| Crystal | System | Theory | Change of volume to the anatase form [%] | Calculated change of the functional's gap to the anatase form [eV] |
|---|---|---|---|---|
| rutile-type tantalum dioxide | type: anatase | the relaxation of a second structure type (r2SCAN) | 0.2 | 0.00 |